Compound	Symmetry	Method	Remark	Result
VRuSi	P-62m	DFT (PBE)	-	unit cell volume 123.1 Å³; number of atoms in the cell 9
tetragonal BaHfPb2O6	P4mm	MACE-MPA-0 (machine-learned potential)	-	conventional cell volume 156.9 Å³; number of formula units Z 1
tetragonal MoP	I41md	r2SCAN meta-GGA	-	unit-cell volume (Z = 4) 115.6 Å³
Mn2ZnGa	P4/mmm	r2SCAN meta-GGA	-	cell volume V 56.20 Å³; number of atoms in the cell 4
orthorhombic In7Si2	Cmce	r2SCAN meta-GGA	-	cell volume (144 atoms) 3652 Å³
GaInAsSb	P3m1	PET-MAD-S 1.6 (machine-learned potential)	-	unit-cell volume (4 atoms) 114.7 Å³
KGdO2	R-3m	r2SCAN meta-GGA	-	cell volume (hexagonal axes) 199.6 Å³; number of atoms in the cell 12
orthorhombic Mg3SSeTe	Imm2	r2SCAN meta-GGA	-	volume of the unit cell 327.0 Å³; number of formula units Z 2
Fe3GeN4	Pmn21	r2SCAN meta-GGA	-	cell volume (16 atoms) 180.0 Å³
strontiofluorite (SrF2)	-	r2SCAN meta-GGA	-	cell volume (Z = 4) 194.8 Å³; volume per atom 16.23 Å³
monoclinic MoNSeO7	P21	r2SCAN+rVV10	-	unit cell volume 628.0 Å³; number of atoms in the cell 40
monoclinic HfV2Se6	C2/m	r2SCAN+rVV10	-	volume of the unit cell 398.8 Å³; number of formula units Z 2
Ga4Si	I4/m	r2SCAN meta-GGA	-	unit cell volume 172.8 Å³; number of formula units Z 2
Hf2GeTiO8	P-42m	CHGNet 0.3.0 (machine-learned potential)	-	unit cell volume 126.4 Å³; number of formula units Z 1
trigonal Cr6N	P-31m	BLYP	-	conventional cell volume 78.95 Å³; number of atoms in the cell 7
layered LiVO2	R-3m	PBE+U	-	unit-cell volume (hexagonal axes, Z = 3) 110.9 Å³
monoclinic Ba2ScTaS6	P21/c	r2SCAN meta-GGA	-	cell volume (20 atoms) 479.6 Å³; volume per atom 23.98 Å³
trigonal BeAl2O4	P-3m1	r2SCAN meta-GGA	-	volume of the unit cell 114.5 Å³; number of formula units Z 2
orthorhombic KCePuS4	Imma	r2SCAN+rVV10	-	volume of the conventional unit cell (Z = 4) 849.2 Å³
tetragonal Li2LaAlO4	I-42m	GAM	-	cell volume 188.7 Å³; number of atoms in the cell 16
trigonal W2Se3Te	P-3m1	rVV10	-	volume of the unit cell 271.5 Å³; number of formula units Z 2
SrCuScF6	P-1	r2SCAN meta-GGA	-	volume of the unit cell 437.4 Å³; number of formula units Z 4; volume per atom 12.15 Å³
epsilon-InSe	-	vdW-DF3-opt2	-	volume of the unit cell (8 atoms) 237.1 Å³
AlB2-type ScZn2	-	HSE06 hybrid DFT	-	unit cell volume 52.84 Å³; number of atoms in the cell 3
tetragonal Cu2Ag4ZnO8	I4/mmm	MACE-MPA-0 (machine-learned potential)	-	cell volume V 446.9 Å³; number of atoms in the cell 30
SrCaSe4	P4/nbm	PET-OMAD-S (machine-learned potential)	-	unit cell volume 300.4 Å³; number of formula units Z 2
HgAsSe2	R-3m	DFT (PBE)	-	conventional cell volume (hexagonal axes, Z = 3) 287.0 Å³
rhombohedral Hf3Co7Be2	R-3m	DFT (PBE)	-	unit-cell volume (hexagonal axes, 36 atoms) 446.4 Å³; volume per atom 12.40 Å³
tetragonal CsSrBr3	P4/mbm	DFT (PBEsol)	-	unit cell volume 396.8 Å³; number of formula units Z 2; volume per atom 39.68 Å³
orthorhombic InLa2	Cmcm	DFT (PBEsol)	-	unit-cell volume (Z = 4) 378.5 Å³; volume per atom 31.54 Å³
TlHgInBrCl5	P1	DFT-LDA	doubtful: it relaxed to a cell whose proportions differ from the given one's by over 8%	volume of the unit cell 248.5 Å³; number of formula units Z 1
tetragonal LiLaAg4Ge4	P4mm	MACE-MPA-0 (machine-learned potential)	-	unit cell volume (10 atoms) 213.9 Å³; volume per atom 21.39 Å³